Simulation summary

| Compound | Space group | System | Method | Remark | Result |
|---|---|---|---|---|---|
| barium diazide (Ba(N$_3$)$_2$) | P2$_1$/m, No. 11 | Si on the N site, position 2e, fractional coordinates 0.35, 0.25, 0.89, with the crystal's decomposition phases as atomic reservoirs | r2SCAN with HSE06 band edges | - | formation energy at the VBM for charge state +2 2.04 eV; formation energy at the VBM for charge state 0 5.33 eV; formation energy at the VBM for charge state -1 7.73 eV |
| Au(SeO$_3$)Cl | P$\bar{1}$, No. 2 | O vacancy defect, 2i site, fractional coordinates 0.34, 0.65, 0.05, in equilibrium with the competing phases the host would decompose into | r2SCAN+rVV10 with HSE06 band edges | further charges may be stable | formation energy at the VBM for charge state +2 -0.04 eV; formation energy at the VBM for charge state +1 0.41 eV; formation energy at the VBM for charge state 0 1.06 eV |
| β-salt of tartar | C2/c, No. 15 | K self-interstitial, in the growth limit that most favours this defect | r2SCAN with HSE06 band edges | further charges may be stable | formation energy at the VBM for charge state 0 2.99 eV |
| Ba2SrTeO6 | R-3 | O vacancy, in the growth that favours it most | r2SCAN with HSE06 band edges | further charges may be stable | formation energy at the VBM for charge state +2 -3.41 eV; formation energy at the VBM for charge state +1 -0.86 eV; formation energy at the VBM for charge state 0 1.67 eV |
| MgHgSi2P4 | I-4 | Al on Mg's site, in the growth that favours it most | r2SCAN with HSE06 band edges | - | formation energy at the VBM for charge state +1 -0.96 eV; formation energy at the VBM for charge state 0 1.21 eV |
| WO(P$_2$O$_7$) | C2/m, No. 12 | O self-interstitial, in the growth limit that most favours this defect | r2SCAN+rVV10 with HSE06 band edges | - | formation energy at the VBM for charge state +1 1.20 eV; formation energy at the VBM for charge state 0 2.44 eV; formation energy at the VBM for charge state -1 6.20 eV; formation energy at the VBM for charge state -2 8.39 eV |
| Li$_4$UO$_5$ | I4/m, No. 87 | Cl on the O site, Wyckoff site 8h, x = 0.09, y = 0.71, z = 0, growth conditions giving the lowest defect formation energy | r2SCAN with HSE06 band edges | - | formation energy at the VBM for charge state +1 -0.82 eV; formation energy at the VBM for charge state 0 1.77 eV |
| BaTb$_2$S$_4$ | Pnma, No. 62 | Cl on the S site, 4c site at fractional coordinates (0.48, 0.25, 0.28), growth optimized for forming this defect | r2SCAN+rVV10 with HSE06 band edges | - | formation energy at the VBM for charge state +1 -1.99 eV; formation energy at the VBM for charge state 0 0.56 eV |
| Ca2Hf7O16 | R-3 | La on Ca's site, in the growth that favours it most | r2SCAN with HSE06 band edges | - | formation energy at the VBM for charge state +1 -4.48 eV |
| CaMgGe | Pnma, No. 62 | Co on the Mg site, in the growth limit that most favours this defect | r2SCAN with HSE06 band edges | further charges may be stable | formation energy at the VBM for charge state -1 1.04 eV |
| 3R β-cuprous thiocyanate | R3m, No. 160 | Si on the N site, assuming phase equilibrium with the bulk decomposition products | r2SCAN with HSE06 band edges | - | formation energy at the VBM for charge state +2 5.86 eV; formation energy at the VBM for charge state +1 5.62 eV; formation energy at the VBM for charge state 0 6.12 eV; formation energy at the VBM for charge state -1 7.53 eV |
| stephanite (Ag$_5$SbS$_4$) | - | Sb-on-S antisite, under growth conditions most conducive to the defect, on the 4a site at (0, 0.48, 0.97) | r2SCAN with HSE06 band edges | - | formation energy at the VBM for charge state +1 1.57 eV; formation energy at the VBM for charge state 0 1.76 eV; formation energy at the VBM for charge state -1 2.16 eV |
| AgCd2GaS4 | I-42m | Yb on Cd's site, in the growth that favours it most | r2SCAN with HSE06 band edges | - | formation energy at the VBM for charge state +1 -0.17 eV; formation energy at the VBM for charge state 0 0.87 eV |
| LiNbO3-type zinc metagermanate | - | Ge self-interstitial, in the growth limit that most favours this defect | r2SCAN with HSE06 band edges | - | formation energy at the VBM for charge state +2 -0.28 eV; formation energy at the VBM for charge state +1 2.97 eV; formation energy at the VBM for charge state 0 6.42 eV |
| Nb$_2$NiRuSn$_2$ | I$\bar{4}$2d, No. 122 | Ru vacancy defect, in the growth limit that most favours this defect | r2SCAN with HSE06 band edges | - | formation energy at the VBM for charge state +2 0.90 eV; formation energy at the VBM for charge state +1 1.44 eV; formation energy at the VBM for charge state 0 2.00 eV |
| Ca3Al2N4 | C2/c | interstitial N, in the growth that favours it most | r2SCAN with HSE06 band edges | - | formation energy at the VBM for charge state 0 2.87 eV; formation energy at the VBM for charge state -1 4.62 eV; formation energy at the VBM for charge state -3 12.44 eV |
| Sr2BN2F | Pnma | Li on Sr's site, site 4c at 0.18 0.25 0.52, in the growth that favours it most | r2SCAN with HSE06 band edges | further charges may be stable | formation energy at the VBM for charge state 0 2.81 eV; formation energy at the VBM for charge state -1 3.74 eV |
| LaCuS$_2$ | P2$_1$/c, No. 14 | P on the S site, 4e site at (0.42, 0.12, 0.72), most favorable growth conditions for the defect | r2SCAN with HSE06 band edges | - | formation energy at the VBM for charge state -1 2.06 eV |
| Bi$_2$Ge$_3$O$_9$ | P6$_3$/m, No. 176 | Cl on the O site, Wyckoff site 6h, x = 0.07, y = 0.8, z = 0.25, growth conditions giving the lowest defect formation energy | r2SCAN with HSE06 band edges | - | formation energy at the VBM for charge state +1 -0.62 eV; formation energy at the VBM for charge state -1 5.91 eV |
| hafnium(IV) oxide (HfO$_2$) | Pca2$_1$, No. 29 | Y on the Hf site, in the growth limit that most favours this defect | r2SCAN with HSE06 band edges | - | formation energy at the VBM for charge state +1 1.72 eV; formation energy at the VBM for charge state 0 2.06 eV; formation energy at the VBM for charge state -1 2.86 eV |
| tetradymite-type Sb$_2$Te$_2$Se | R$\bar{3}$m, No. 166 | F on the Te site, in the growth limit that most favours this defect | r2SCAN+rVV10 with HSE06 band edges | further charges may be stable | formation energy at the VBM for charge state +1 0.89 eV; formation energy at the VBM for charge state -1 1.50 eV |
| coesite (silicon(IV) oxide) | - | F on the O site, 8f position, fractional coordinates 0.21, 0.46, 0.98, synthesis conditions most favouring the defect | r2SCAN with HSE06 band edges | - | formation energy at the VBM for charge state +1 -2.76 eV; formation energy at the VBM for charge state 0 2.53 eV; formation energy at the VBM for charge state -1 7.99 eV |
| Ag$_2$GeTe$_2$S | Cmc2$_1$, No. 36 | S vacancy defect, in the growth limit that most favours this defect | r2SCAN+rVV10 with HSE06 band edges | further charges may be stable | formation energy at the VBM for charge state -1 1.42 eV; formation energy at the VBM for charge state -2 1.60 eV |
| AgBi$_2$Se$_3$Cl | P2$_1$/m, No. 11 | H at an interstitial site, in the growth limit that most favours this defect | r2SCAN+rVV10 with HSE06 band edges | - | formation energy at the VBM for charge state +1 0.78 eV; formation energy at the VBM for charge state -1 2.37 eV |